Simulation summary

With LDA, we obtain for L12 PtPd3 (Pm-3m) a volume of the conventional unit cell of 57.08 Å³, a number of atoms in the cell of 4 and a volume per atom of 14.27 Å³.
With r2SCAN+rVV10, we obtain for nickel monotelluride (NiTe) (R-3m, rhombohedral) a volume of the conventional unit cell (hexagonal axes, Z = 6) of 236.9 Å³.
With OFR2, we obtain for Ti2Cr3Mo (R-3m) a volume of the conventional unit cell (hexagonal axes) of 249.9 Å³, a number of formula units Z of 3 and a volume per atom of 13.88 Å³.
Calculations on PtAg5 (C2/m, monoclinic) with SevenNet-0 (machine-learned potential) yield a volume of the conventional unit cell of 210.6 Å³ and a number of atoms in the cell of 12.
Calculations on Nb2Ru4LiIn (P4/mmm, tetragonal) with r2SCAN yield a volume of the conventional unit cell (Z = 1) of 120.9 Å³.
Calculations on TaMoSe4 (Cm) with PBE+D3(BJ) yield a volume of the conventional unit cell (Z = 2) of 243.0 Å³.
With r2SCAN, we obtain for K8LiTe (P4/nmm, tetragonal) a volume of the conventional unit cell (20 atoms) of 1247 Å³ and a volume per atom of 62.35 Å³.
Calculations on hafnium(IV) sulfide (HfS2) (R-3m, rhombohedral) with LDA yield a volume of the conventional unit cell (hexagonal axes, Z = 3) of 193.5 Å³.
Calculations on Li2PbIn (P4/mmm, tetragonal) with SCAN yield a volume of the conventional unit cell (4 atoms) of 81.71 Å³ and a volume per atom of 20.43 Å³.
Calculations on B20 CoSi (P213) with GFN1-xTB (tight binding) yield a volume of the conventional unit cell (8 atoms) of 91.93 Å³ and a volume per atom of 11.49 Å³.
Calculations on titanyl fluoride (TiOF2) (P4/mmm, tetragonal) with AM05 yield a volume of the conventional unit cell (4 atoms) of 56.11 Å³ and a volume per atom of 14.03 Å³.
Calculations on Ti5Se4 (I4/m) with r2SCAN yield a volume of the conventional unit cell (Z = 2) of 327.6 Å³.
With r2SCAN, we obtain for AuZnAl (Fddd, orthorhombic) a volume of the conventional unit cell (48 atoms) of 870.2 Å³.
Calculations on strontium tin oxide (SrSnO3) (Imma, orthorhombic) with LC-ωPBE yield a volume of the conventional unit cell (20 atoms) of 261.2 Å³.
Calculations on Ba2AsVO6 (Amm2) with MACE-MPA-0 (machine-learned potential) yield a volume of the conventional unit cell (Z = 2) of 350.6 Å³.
Calculations on Sr4MgZnAl2In4 (P1) with HSE06 yield a volume of the conventional unit cell of 337.8 Å³, a number of formula units Z of 1 and a volume per atom of 28.15 Å³.
Calculations on La3InS6 (P21212, orthorhombic) with r2SCAN yield a volume of the conventional unit cell of 974.4 Å³ and a number of formula units Z of 4.
Calculations on scandium monophosphide (ScP) (P63/mmc, hexagonal) with r2SCAN yield a volume of the conventional unit cell (4 atoms) of 77.93 Å³.
Calculations on Ta2NbO8 (P-1, triclinic) with r2SCAN yield a volume of the conventional unit cell (22 atoms) of 292.8 Å³ and a volume per atom of 13.31 Å³.
With PET-OMAD-S+D3(BJ) (machine-learned potential), we obtain for Al5P3As2 (R3m) a volume of the conventional unit cell (hexagonal axes) of 625.3 Å³ and a number of formula units Z of 3.
With EAM (force field), we obtain for FeCo2Ni (P-6m2, hexagonal) a volume of the conventional unit cell of 44.60 Å³ and a number of atoms in the cell of 4.
Calculations on TlPbFeF6 (P3, trigonal) with r2SCAN+U yield a volume of the conventional unit cell of 142.2 Å³ and a number of formula units Z of 1.
Calculations on BiSbTe2S (P2/m, monoclinic) with MACE-MPA-0+D3(BJ) (machine-learned potential) yield a volume of the conventional unit cell of 301.4 Å³ and a number of atoms in the cell of 10.
Calculations on Pu2BrCl4 (R-3m, rhombohedral) with r2SCAN+U yield a volume of the conventional unit cell (hexagonal axes, 21 atoms) of 623.5 Å³ and a volume per atom of 29.69 Å³.